Calculated properties

Calculations on intermetallic Ta4NbW5 [P4/mmm] with PBEsol yield a lowest optical phonon at the zone centre (negative if imaginary) of 42.04 cm⁻¹.

With HSE06, we obtain for intermetallic BaNiSn [P21/c] a theoretical band gap of 0.00 eV.

With r2SCAN, we obtain for intermetallic V6FeAl [Pm-3] (remark: metallic, and in good metals electrons carry most of the heat) a bulk over shear modulus of 1.91, a longitudinal sound speed of 6.85 km/s, a transverse sound speed of 3.80 km/s, a mean sound speed of 4.24 km/s, a Debye temperature of 536 K and a minimum lattice thermal conductivity of 1.5 W/(m K).

With vdW-DF-cx, we obtain for cesium calcium manganese telluride (Cs2CaMn2Te4) [C2/m] (+2.4% biaxial strain in the (010) plane) a largest spin moment on one atom of 4.428 μB.